Simulation summary

compound & space group & functional & result \\
\hline
tetragonal PrNi2Si2 & I4/mmm & r2SCAN & interband ε2 (0.5 eV) 61; interband ε2 (0.75 eV) 32; interband ε2 (1 eV) 18; interband ε2 (1.25 eV) 13; interband ε2 (1.5 eV) 11; interband ε2 (2 eV) 8.5 \\
monoclinic InHf2Te4 & P2/m & r2SCAN+rVV10 & interband ε2 (0.5 eV) 6.0; interband ε2 (0.75 eV) 2.8; interband ε2 (1 eV) 3.3; interband ε2 (1.25 eV) 8.6; interband ε2 (1.5 eV) 11; interband ε2 (2 eV) 9.3 \\
Pd3Bi2 & Ibam & r2SCAN & interband ε2 (0.5 eV) 86; interband ε2 (0.75 eV) 75; interband ε2 (1 eV) 48; interband ε2 (1.25 eV) 33; interband ε2 (1.5 eV) 26; interband ε2 (2 eV) 19 \\
HfZr5Ru6 & Immm & r2SCAN & interband ε2 (0.5 eV) 23; interband ε2 (0.75 eV) 40; interband ε2 (1 eV) 27; interband ε2 (1.25 eV) 24; interband ε2 (1.5 eV) 24; interband ε2 (2 eV) 23 \\
orthorhombic Mg2Pt3Cu & Cmmm & r2SCAN & interband ε2 (3 eV) 11; interband ε2 (5 eV) 5.9 \\
monoclinic Sr2Zn2Ga3 & C2/m & r2SCAN & interband ε2 (0.5 eV) 58; interband ε2 (0.75 eV) 36; interband ε2 (1 eV) 24; interband ε2 (1.25 eV) 19; interband ε2 (1.5 eV) 20; interband ε2 (2 eV) 15 \\
orthorhombic Ca2Zn5Al & Cmcm & r2SCAN & interband ε2 (3 eV) 8.3; interband ε2 (5 eV) 4.4 \\
tetragonal BaNi2As4 & I4/mmm & r2SCAN & interband ε2 (3 eV) 14; interband ε2 (5 eV) 7.5 \\
orthorhombic Sc3Mg4Al & Immm & r2SCAN & interband ε2 (3 eV) 7.7; interband ε2 (5 eV) 6.1 \\
tetragonal Fe3Au2 & I4/mmm & r2SCAN & interband ε2 (3 eV) 12; interband ε2 (5 eV) 6.8 \\
rhombohedral ordered Sr0.75Ca0.25Zn2 & R3m & r2SCAN & interband ε2 (3 eV) 5.1; interband ε2 (5 eV) 5.6 \\
tetragonal SrCu2GeSi & I4mm & r2SCAN & interband ε2 (3 eV) 13; interband ε2 (5 eV) 8.0 \\
TbPuPBr2 & P3m1 & r2SCAN+rVV10 & interband ε2 (3 eV) 6.0; interband ε2 (5 eV) 3.9 \\
orthorhombic BaRhSn4 & Cmcm & r2SCAN & interband ε2 (3 eV) 12; interband ε2 (5 eV) 6.1 \\
B33 ZrNi & Cmcm & r2SCAN & interband ε2 (0.5 eV) 64; interband ε2 (0.75 eV) 55; interband ε2 (1 eV) 43; interband ε2 (1.25 eV) 36; interband ε2 (1.5 eV) 25; interband ε2 (2 eV) 21 \\
Pt3CuSi5 & C2/c & r2SCAN & interband ε2 (0.5 eV) 104; interband ε2 (0.75 eV) 56; interband ε2 (1 eV) 24; interband ε2 (1.25 eV) 15; interband ε2 (1.5 eV) 11; interband ε2 (2 eV) 9.3 \\